DFT results

## C10H10BiBr5N2 (P-1)
r²SCAN+rVV10 results
energy of formation: -0.23 eV per atom

## Bi2GeO5 (100)/aluminum phosphide (100)
r²SCAN+rVV10 with HSE06 band edges results
valence offset (film less substrate): -0.997 eV
conduction offset (film less substrate): 0.270 eV

## VO2F·H2O (No. 4)
HSE results
calculated band gap: 3.30 eV

## Y5ScS6 (No. 12)
r²SCAN results
daylight through a 10 nm film: 76 %
width of hyperbolic range: 0.00 eV
mean interband ε2 from 800 to 2500 nm: 2.9

## Pd9Ag2Sb (No. 123)
r²SCAN results
mean Bader charge (Pd): -0.12 e
mean Bader charge (Ag): 0.15 e
mean Bader charge (Sb): 0.73 e

## amorphous Al–Hf–O (25 at.% Al, 12.5 at.% Hf and 62.5 at.% O), V_O defect, mean over sites
HSE results
remark: this method missed its lab check; a learned potential made the glass; only 4 of 12 sites gave a value
vertical level above valence band (charge 0 to -1): 6.34 eV
vertical level below conduction band (charge 0 to -1): -0.46 eV

## Hf3TaC4 (No. 47)
GGA-PBEsol results
lowest optical phonon at the zone centre (negative if imaginary): 117.8 cm⁻¹
electron-phonon coupling constant λ: 0.368
electrons' mean free path at 300 K: 10.56 nm

## Cu2CdGeTeSe3 (No. 8)
r²SCAN+SOC results
remark: The undoped crystal's own electrons and holes change the coefficient by 10 μV/K or more up to 10¹⁸ per cm³ at 300 K, up to 10¹⁹ at 600 K and up to 10²⁰ at 900 K, and the second set's often at heavier doping and lower temperature too. Those values, of which some even have their sign reversed, hang on the gap, and on giving electrons and holes the same relaxation time. r2SCAN usually makes a gap too narrow. HSE06 gives these bands a gap of 0.72 eV
undoped conductivity over relaxation time (third, 300 K): 0.086 ×10¹⁸ per Ω m s
undoped conductivity over relaxation time (third, 600 K): 0.58 ×10¹⁸ per Ω m s
undoped conductivity over relaxation time (third, 900 K): 1.6 ×10¹⁸ per Ω m s

## ZrRhCuAl (No. 216)
r²SCAN results
mean Bader basin volume (Zr): 12.9 Å³
mean Bader basin volume (Rh): 23.5 Å³
mean Bader basin volume (Cu): 15.6 Å³
mean Bader basin volume (Al): 9.6 Å³

## Ba3Y(BO3)3 (R-3)
r²SCAN results
mean Bader basin volume (Ba): 23.6 Å³
mean Bader basin volume (Y): 12.4 Å³
mean Bader basin volume (B): 1.6 Å³
mean Bader basin volume (O): 15.8 Å³

## Ca3CuRhO6 (No. 15), Rh(3d5/2) photoemission peak
HSE results
binding energy from the valence band top: 306.22 eV

## rubidium peroxide (No. 64)
r²SCAN+SOC results
valence spin splitting: 0.00 meV
valence spin splitting coefficient α: 0.00 eV Å
conduction spin splitting: 0.00 meV
conduction spin splitting coefficient α: 0.00 eV Å